When iron monoboride (FeB) in P-6m2, hexagonal (uniaxially strained by +1.5% along [1-100]) is calculated with GGA-PBEsol, the density of states within about 0.2 eV of the Fermi energy is 0.448 states/eV per atom, the ⟨v_F⟩ is 3.599 10⁵ m/s, the energy relative to the unstrained structure is 2.160 meV atom⁻¹ and the uniaxial stress (tension positive) is 5.768 GPa. We ran r²SCAN on MnSe2 in Cmmm and found that its density of states within about 0.2 eV of the Fermi energy is 0.581 states/eV per atom and its maximum site-projected spin moment is 2.963 μB. When MnSe2 (cubic, Pa-3) is measured, the ordered moment is 5 μB (for Mn, 4.2 K). When BaAuInGe2 in I-4m2, tetragonal (at the lattice parameters of BaAuAgGe2) is calculated with BLYP, the density of states within about 0.2 eV of the Fermi energy is 0.233 states/eV per atom. When La4SbAs2Te in P2/m, monoclinic is calculated with HSE, the density of states within about 0.2 eV of the Fermi energy is 0.264 states/eV per atom, the Hill-averaged shear modulus G_H is 38.49 GPa, the Hill Young's modulus E_H is 96.27 GPa, the Poisson's ratio (Voigt–Reuss–Hill average) is 0.251, the longitudinal wave velocity of the polycrystalline aggregate is 4.303 km s⁻¹ and the v_t (polycrystal) is 2.482 km s⁻¹. We ran optB88-vdW on TiMnTe4 in C2/m, monoclinic (under an applied pressure of 4 GPa) and found that its density of states within about 0.2 eV of the Fermi energy is 0.484 states/eV per atom, its DOS spin polarization near E_F is 38.37 % and its maximum site-projected spin moment is 3.149 μB. We ran rSCAN on Sr2CdCu in R3m, rhombohedral and found that its density of states within about 0.2 eV of the Fermi energy is 0.700 states/eV per atom and its ⟨v_F⟩ is 5.005 10⁵ m/s. When hcp nickel in P63/mmc, hexagonal is calculated with r²SCAN+SOC, the density of states within about 0.2 eV of the Fermi energy is 1.513 states/eV per atom, the maximum site-projected spin moment is 0.719 μB and the maximum magnitude of the site-projected orbital moment is 0.053 μB. Experiment gives Ni (fcc, Fm-3m) an ordered moment of 0.6 μB (for Ni, 0 K, neutron diffraction). When Co4PdNi in Cm, monoclinic is calculated with HSE, the density of states within about 0.2 eV of the Fermi energy is 0.332 states/eV per atom, the DOS spin polarization near E_F is -36.92 % and the maximum site-projected spin moment is 2.175 μB. We ran PBEsol+D3(BJ) on CdAg3 in Pm-3m, cubic and found that its density of states within about 0.2 eV of the Fermi energy is 0.274 states/eV per atom and its ⟨v_F⟩ is 12.60 10⁵ m/s. When Ga3As2Sb in Immm, orthorhombic is calculated with GGA-PBEsol, the density of states within about 0.2 eV of the Fermi energy is 0.489 states/eV per atom. We ran optB88-vdW on VMoSi2C4 in P3m1 (at 4 GPa) and found that its density of states within about 0.2 eV of the Fermi energy is 0.463 states/eV per atom. When Mg4Pt2GaGe(11-20) surface in P-6m2, hexagonal (8.7 Å thick layer) is calculated with r²SCAN, the density of states within about 0.2 eV of the Fermi energy is 0.341 states/eV per atom. We ran r²SCAN on Ti2NSb in R3m, rhombohedral and found that its density of states within about 0.2 eV of the Fermi energy is 0.488 states/eV per atom, its ⟨v_F⟩ is 4.594 10⁵ m/s, its polarization-averaged intraband plasma energy is 4.672 eV, its ab-plane unscreened plasma frequency is 4.902 eV, its ħω_p,c is 4.176 eV and its ρ × λ (directional average) is 12.16 10⁻¹⁶ Ω m². When LuPt2Al2 in P4/nmm, tetragonal (uniaxially strained by +2% along [110]) is calculated with r²SCAN, the density of states within about 0.2 eV of the Fermi energy is 0.460 states/eV per atom, the energy relative to the unstrained structure is 3.000 meV atom⁻¹ and the uniaxial stress (tension positive) is 2.212 GPa. We ran HSE03 on LuAg4 in I4/m, tetragonal and found that its density of states within about 0.2 eV of the Fermi energy is 0.289 states/eV per atom. When CaLuGaSi in Amm2, orthorhombic is calculated with DFT-LDA, the density of states within about 0.2 eV of the Fermi energy is 0.682 states/eV per atom. We ran DFT-LDA on TiZnGe in P-6m2, hexagonal and found that its density of states within about 0.2 eV of the Fermi energy is 0.704 states/eV per atom and its ⟨v_F⟩ is 3.089 10⁵ m/s. When PtSe in R3m, rhombohedral ((0001) plane strained biaxially by +2%) is calculated with r²SCAN, the density of states within about 0.2 eV of the Fermi energy is 0.462 states/eV per atom, the energy relative to the unstrained structure is 8.725 meV atom⁻¹ and the mean in-plane stress (negative in compression) is 3.467 GPa. We ran LAK on Hf3Sn in P63/mmc, hexagonal and found that its density of states within about 0.2 eV of the Fermi energy is 0.666 states/eV per atom. We ran GGA-PBEsol on Ti6N5(110) surface in C2/m, monoclinic (12.8 Å thick layer) and found that its density of states within about 0.2 eV of the Fermi energy is 0.503 states/eV per atom. When V2AlO6 in C2/m, monoclinic (at the lattice parameters of V2InO6) is calculated with GGA-PBEsol, the density of states within about 0.2 eV of the Fermi energy is 0.365 states/eV per atom, the DOS spin polarization near E_F is 96.59 % and the maximum site-projected spin moment is 0.509 μB. We ran vdW-DF on Ti4FeCu3 in P4/mmm, tetragonal and found that its density of states within about 0.2 eV of the Fermi energy is 0.992 states/eV per atom, its DOS spin polarization near E_F is 5.40 % and its maximum site-projected spin moment is 0.720 μB. We ran HSE on In5N4P in R3m, rhombohedral (uniaxially strained by +2% along [11-20]) and found that its density of states within about 0.2 eV of the Fermi energy is 0.056 states/eV per atom. When vanadium sesquisulfide (V2S3) in R-3c, rhombohedral (under an applied pressure of 6 GPa) is calculated with HISS, the density of states within about 0.2 eV of the Fermi energy is 0.157 states/eV per atom.